According to DFT (r2SCAN), Ta6ReTc [I4/mmm] has a states at Fermi level with spin-orbit coupling of 0.58 per eV per atom.

At the r²SCAN+rVV10 level, calcium yttrium antimonide (Ca3YSb2) [Immm] shows a states at Fermi level with spin-orbit coupling of 0.45 per eV per atom.

According to DFT (r2SCAN), intermetallic ScHfIn [I4mm] has a states at Fermi level with spin-orbit coupling of 0.64 per eV per atom.

At the r²SCAN+rVV10 level, AuBiSb [C2] shows a states at Fermi level with spin-orbit coupling of 0.35 per eV per atom.

According to DFT (r2SCAN), yttrium platinum silicide (Y2PtSi) [Amm2] has a states at Fermi level with spin-orbit coupling of 0.56 per eV per atom and a cohesive energy with spin-orbit coupling of 5.60 eV/atom.

At the r²SCAN+U+rVV10 level, Mn2I3Br3 [Pm] shows a states at Fermi level with spin-orbit coupling of 0.39 per eV per atom.

At the r²SCAN+rVV10 level, NaAg2SbBr8 [P2/m] shows a states at Fermi level with spin-orbit coupling of 0.51 per eV per atom.

According to DFT (r2SCAN), potassium plutonium vanadium sulfide (K3Pu2VS6) [C2/m] has a states at Fermi level with spin-orbit coupling of 0.33 per eV per atom.

According to DFT (r2SCAN), strontium magnesium platinum oxide (Sr2MgPtO6) [Fm-3m] has a states at Fermi level with spin-orbit coupling of 0.41 per eV per atom.

At the DFT (r2SCAN) level, intermetallic La2Ag3AuAl4 [P-4m2] shows a states at Fermi level with spin-orbit coupling of 0.59 per eV per atom.

According to DFT (r2SCAN), palladium gold phosphide (Pd5AuP) [P4/mmm] has a states at Fermi level with spin-orbit coupling of 0.42 per eV per atom.

At the r²SCAN+rVV10 level, mercury gold aluminum selenide (Hg2AuAlSe4) [I-42m] shows a states at Fermi level with spin-orbit coupling of 0.002 per eV per atom.